Computed values

Q: What does r²SCAN give for V3Ge (P4/mmm)?
A: The largest spin moment within a sphere is 0.81 μB and the best other order less best altermagnet is -12 meV per magnetic atom.